Compound; Symmetry; Method; Bulk modulus [GPa]
KUO3; No. 221; r²SCAN; 145